Simulation summary

Formula	Space group	Functional	Remark	Result
cubic MnRb2GeCl6	Fm-3m, cubic	r²SCAN+U	-	unit cell volume 1097 Å³; number of atoms in the cell 40; volume per atom 27.42 Å³
orthorhombic SnHf2SiO8	Pmm2, orthorhombic	PBE	-	unit cell volume (12 atoms) 316.3 Å³
orthorhombic ZnCu2B2S5	C222_1, orthorhombic	r2SCAN	-	unit cell volume (40 atoms) 602.8 Å³
triclinic Bi4AlIn4Sb	P1, triclinic	PBEsol	-	unit cell volume (10 atoms) 359.5 Å³; volume per atom 35.95 Å³
C14 Ni3Ta2Si	-	PBE	-	unit cell volume (12 atoms) 156.2 Å³
orthorhombic Rb3FrI4	Cmmm, orthorhombic	r²SCAN+rVV10	-	unit cell volume 824.5 Å³; number of atoms in the cell 16
trigonal In2Bi2Se5	P-3m1, trigonal	r²SCAN+rVV10	-	unit cell volume (Z = 1) 244.3 Å³
rhombohedral Mo2Ba6N6O	R-3, rhombohedral	PET-OMat-S (machine-learned potential)	-	unit cell volume (hexagonal axes, 45 atoms) 1035 Å³
Ca3Ir4Ge13	Pm-3n	r2SCAN	-	unit cell volume (40 atoms) 739.6 Å³
monoclinic indium sulphide (In2S3)	Cc, monoclinic	PET-OMat-S (machine-learned potential)	-	unit cell volume 558.5 Å³; number of formula units Z 4
Li6MgO4	Cmcm	r2SCAN	-	unit cell volume 398.6 Å³; number of atoms in the cell 44; volume per atom 9.060 Å³
Tl2UO4	Cmce	r2SCAN	-	unit cell volume 531.4 Å³; number of formula units Z 4
monoclinic PtCs2IClBr2	Pm, monoclinic	r²SCAN+D3(BJ)	-	unit cell volume (Z = 1) 286.4 Å³
monoclinic CuSe2Br	P2_1/c, monoclinic	HSEsol	-	unit cell volume 404.0 Å³; number of formula units Z 4
Ba2YPaO6	Fm-3m	r2SCAN	-	unit cell volume (40 atoms) 681.2 Å³; volume per atom 17.03 Å³
Ruddlesden-Popper Mo2Sr3O7	I4/mmm, tetragonal	r2SCAN	-	unit cell volume (24 atoms) 325.4 Å³
tetragonal Cd4Sr4SiGe3	I4mm, tetragonal	HSE06	-	unit cell volume 633.2 Å³; number of formula units Z 2
trigonal PdFe5	P-3m1, trigonal	PBEsol	not the ground state	unit cell volume (12 atoms) 145.9 Å³
BiAlPAs	R3m	r2SCAN	-	unit cell volume (hexagonal axes) 660.2 Å³; number of formula units Z 6
trigonal TiSn2Se5Te	P3m1, trigonal	r²SCAN+rVV10	-	unit cell volume (Z = 1) 234.2 Å³
tetragonal Bi5InEu2	I4/mmm, tetragonal	PBEsol	not the ground state	unit cell volume 466.2 Å³; number of formula units Z 2; volume per atom 29.14 Å³
α-trilithium antimonide	-	BLYP+D3(BJ)	-	unit cell volume 137.5 Å³; number of formula units Z 2; volume per atom 17.19 Å³
hexagonal Mo2ZrCdS6	P6_3/mcm, hexagonal	r2SCAN	-	unit cell volume (Z = 2) 384.4 Å³; volume per atom 19.22 Å³
tetragonal CuAsN2	I-42d, tetragonal	r2SCAN	-	unit cell volume 178.3 Å³; number of atoms in the cell 16